DFT results

HISS gives La2Lu2SiGeO in Cmcm, No. 63 a calculated band gap of 0.00 eV.